{"compound": "V in Mo at 500 K", "method": "r2SCAN", "Gibbs energy of GB segregation [eV]": -0.024, "E_seg,min [eV]": -0.021, "solute misfit volume [Å^3]": -2.450}